DFT results

Li2HgSnSeTe3 (Cm), +2.4% uniaxial strain along [010] by PET-OMat-S (machine-learned potential) -> lowest q = 0 optical phonon frequency ν_opt (minus sign if imaginary) 33.56 cm-1
ZnAu2Ga (P63/mmc), under 5 GPa pressure by PBEsol -> average volume per atom 16.7 Å3/atom
Bi3InTe6 (Cmc21) by r²SCAN+rVV10 -> energy above the ground-state hull 111 meV atom⁻¹, cohesive energy 2.73 eV atom⁻¹, mass density 7.12 g/cm3, ΔHf (incl. SOC) -0.131 eV atom⁻¹
CuZnSnO4 (Imma), evaluated at temperature T = 600 K by r2SCAN -> κph 8.5 W/m-K, κ_lat without phonon-isotope scattering 8.6 W/m-K, lattice thermal conductivity κL for 100 nm grains 5.3 W/m-K, lattice component of thermal diffusivity 2.5 mm²/s, CV/V 3.35 MJ/(m³ K), heat-capacity-weighted relative anharmonic linewidth (% of phonon frequency) 3.0
Sc2Cu2Sn (P4/mbm) by r2SCAN -> mass density 6.227 g/cm3, average distance from each atom to its closest neighbor 2.652 angstrom, unit-cell parameter a 7.128 angstrom, lattice constant c 3.523 angstrom, ⟨d⟩ from the Sn site to its 14 NNs 3.133 angstrom
LaAs2O4Br (P4/mmm) by PBEsol -> direction-averaged hole mass mh (harmonic mean) 0.976 m₀
Hf2Si (dihafnium silicide) (I4/mcm) by r2SCAN -> B0 148 GPa
CaAl2C2 (P-3m1) by r²SCAN with spin–orbit coupling (remark: The undoped crystal's own electrons and holes change the coefficient by 10 μV/K or more up to 10¹⁸ per cm³ at 900 K, and the second set's often at heavier doping and lower temperature too. Those values hang on the gap, and on giving electrons and holes the same relaxation time. r2SCAN usually makes a gap too narrow. HSE06 gives these bands a gap of 1.59 eV) -> intrinsic σ/τ along the a axis at 600 K 0.00035 ×10¹⁸ per Ω m s, intrinsic σ/τ along the a axis at 900 K 0.025 ×10¹⁸ per Ω m s, relaxation-time-normalized electrical conductivity of the undoped crystal parallel to the c axis at 600 K 0.00013 ×10¹⁸ per Ω m s, relaxation-time-normalized electrical conductivity of the undoped crystal parallel to the c axis at 900 K 0.0098 ×10¹⁸ per Ω m s